Computed values

Task: estimate the SevenNet-0 (machine-learned potential) result for K<sub>2</sub>ZnZrS<sub>4</sub> (space group F-43m, cubic).
Answer: unit cell volume 1233 Å³, number of atoms in the cell 32 and volume per atom 38.52 Å³

Q: What does r2SCAN give for Ru<sub>2</sub>AuAl<sub>3</sub> (space group P-3m1, trigonal)?
A: The unit cell volume (6 atoms) is 82.98 Å³ and the volume per atom is 13.83 Å³.

Q: What does PBEsol give for TaSiC<sub>2</sub> (space group R3m, rhombohedral)?
A: The unit cell volume (hexagonal axes) is 145.7 Å³ and the number of atoms in the cell is 12.

Q: What does r2SCAN give for YS<sub>2</sub> (space group C2/m, monoclinic)?
A: The unit cell volume (12 atoms) is 275.6 Å³ and the volume per atom is 22.97 Å³.

Task: estimate the r2SCAN result for Ag3HfTe4 (space group P-43m).
Answer: unit cell volume (Z = 1) 267.3 Å³ and volume per atom 33.41 Å³

Task: estimate the HSE06 result for Rb2Mg2AsBi (space group P4mm).
Answer: unit cell volume 194.0 Å³ and number of atoms in the cell 6

Task: estimate the rev-vdW-DF2 result for Nb<sub>2</sub>C (space group P-3m1, trigonal).
Answer: unit cell volume (3 atoms) 42.05 Å³ and volume per atom 14.02 Å³

Q: What does r2SCAN give for TiTa2Ge6 (space group C222)?
A: The unit cell volume (18 atoms) is 286.2 Å³.

Q: What does PBEsol give for La<sub>2</sub>Cd<sub>3</sub>Ga<sub>2</sub> (space group C2/m, monoclinic)?
A: The unit cell volume is 331.6 Å³ and the number of atoms in the cell is 14.

Q: What does r2SCAN+U give for Mn<sub>3</sub>Cr(PO<sub>4</sub>)<sub>6</sub> (space group R3, rhombohedral)?
A: The unit cell volume (hexagonal axes) is 1211 Å³, the number of formula units Z is 3 and the volume per atom is 11.87 Å³.

Q: What does r2SCAN give for Li2MgSi (space group P-43m)?
A: The unit cell volume is 255.8 Å³, the number of atoms in the cell is 16 and the volume per atom is 15.99 Å³.

Q: What does PBEsol give for Ag<sub>8</sub>Ga (space group I4/mmm, tetragonal)?
A: The unit cell volume (18 atoms) is 297.4 Å³.

Q: What does r2SCAN+D3(BJ) give for SnPt<sub>2</sub>S<sub>2</sub>Se<sub>4</sub> (space group P3m1, trigonal)?
A: The unit cell volume (Z = 1) is 196.4 Å³.

Q: What does SevenNet-0 (machine-learned potential) give for HfTaO<sub>4</sub> (space group P4/nmm, tetragonal)?
A: The unit cell volume (12 atoms) is 128.1 Å³ and the volume per atom is 10.67 Å³.

Task: estimate the r2SCAN result for Sc<sub>6</sub>Se<sub>2</sub>S (space group P2<sub>1</sub>/c, monoclinic).
Answer: unit cell volume 376.2 Å³, number of atoms in the cell 18 and volume per atom 20.90 Å³

Task: estimate the r2SCAN+D3(BJ) result for SrYAl<sub>4</sub> (space group F-43m, cubic).
Answer: unit cell volume 510.0 Å³ and number of formula units Z 4

Q: What does PBEsol give for AgErTe<sub>2</sub> (space group R-3m, rhombohedral)?
A: The unit cell volume (hexagonal axes, 12 atoms) is 329.3 Å³ and the volume per atom is 27.44 Å³.

Q: What does r2SCAN give for CuRh2O4 (space group I41/amd)?
A: The unit cell volume (28 atoms) is 304.9 Å³.

Task: estimate the vdW-DF2 result for CaIrFeP<sub>2</sub> (space group I-4m2, tetragonal) (remark: doubtful: it relaxed to a cell whose proportions differ from the given one's by over 8%).
Answer: unit cell volume 178.2 Å³, number of atoms in the cell 10 and volume per atom 17.82 Å³

Task: estimate the PBEsol result for Sn<sub>2</sub>Zn<sub>3</sub>Te<sub>5</sub> (space group I-4m2, tetragonal).
Answer: unit cell volume (Z = 2) 671.7 Å³

Q: What does SevenNet-l3i5 (machine-learned potential) give for Co<sub>2</sub>Pd<sub>3</sub>Ni<sub>3</sub> (space group Pmmm, orthorhombic)?
A: The unit cell volume is 102.5 Å³, the number of atoms in the cell is 8 and the volume per atom is 12.81 Å³.

Task: estimate the r2SCAN+U result for O3-type NaCrO<sub>2</sub>.
Answer: unit cell volume (hexagonal axes, 12 atoms) 121.9 Å³ and volume per atom 10.16 Å³

Q: What does HSE12s+SOC give for ordered Hf<sub>0.75</sub>Zr<sub>0.25</sub>IrSb (space group P-42m, tetragonal)?
A: The unit cell volume is 253.5 Å³ and the number of atoms in the cell is 12.

Task: estimate the MACE-MPA-0 (machine-learned potential) result for ZnCdTe<sub>2</sub> (space group Pmc2<sub>1</sub>, orthorhombic).
Answer: unit cell volume 265.2 Å³ and number of formula units Z 2

Q: What does SevenNet-0+D3(BJ) (machine-learned potential) give for Ba<sub>2</sub>LaNbO<sub>6</sub> (space group C2/m, monoclinic)?
A: The unit cell volume is 327.2 Å³ and the number of formula units Z is 2.

Task: estimate the PBEsol result for Zr<sub>2</sub>VB<sub>6</sub> (space group R-3m, rhombohedral).
Answer: unit cell volume (hexagonal axes, Z = 3) 252.6 Å³ and volume per atom 9.355 Å³

Q: What does r2SCAN+D4 give for Nb2SeSCl2 (space group P3m1)?
A: The unit cell volume is 122.8 Å³ and the number of formula units Z is 1.

Q: What does PBEsol give for Pb<sub>7</sub>S<sub>2</sub>SeTe<sub>4</sub> (space group R3m, rhombohedral)?
A: The unit cell volume (hexagonal axes, 42 atoms) is 1273 Å³.

Task: estimate the r2SCAN result for Pt<sub>3</sub>AgO (space group P2/m, monoclinic).
Answer: unit cell volume (80 atoms) 1177 Å³ and volume per atom 14.71 Å³

Task: estimate the r2SCAN result for Al<sub>4</sub>NP<sub>2</sub>Sb (space group P-4m2, tetragonal).
Answer: unit cell volume (8 atoms) 152.6 Å³

Q: What does HSE06 give for LiTaWO6 (space group P-421m)?
A: The unit cell volume is 203.6 Å³ and the number of formula units Z is 2.

Q: What does r2SCAN give for Ta<sub>3</sub>Ni (space group Pm-3n, cubic)?
A: The unit cell volume is 129.9 Å³, the number of atoms in the cell is 8 and the volume per atom is 16.24 Å³.